Calculated properties

Sc5NSe4 (space group I4/m); r2SCAN; unit-cell volume 375.0 Å³; number of formula units Z 2
Sb₂SSe₂ (space group No. 12); r2SCAN+D3(BJ); unit cell volume (Z = 2) 261.1 Å³; volume per atom 26.11 Å³
BC8 silicon; Stillinger-Weber (force field); conventional cell volume 286.4 Å³; number of atoms in the cell 16
CdZn₂Mg₃Te₆ (space group No. 157); MACE-MPA-0 (machine-learned potential); cell volume V (Z = 1) 400.5 Å³
Cd₂Be₂STe₃ (space group No. 25); PBEsol; unit cell volume (8 atoms) 203.1 Å³; volume per atom 25.38 Å³
zinc aluminum telluride (ZnAl₂Te₄) (space group No. 227); PET-MAD-S 1.6 (machine-learned potential); conventional cell volume 1542 Å³; number of atoms in the cell 56; volume per atom 27.53 Å³
AuPt₂Sc₃ (space group No. 164); AM05; unit cell volume (Z = 1) 107.0 Å³; volume per atom 17.83 Å³
Ga₃InSb₄ (space group No. 215); r2SCAN; unit-cell volume (8 atoms) 243.1 Å³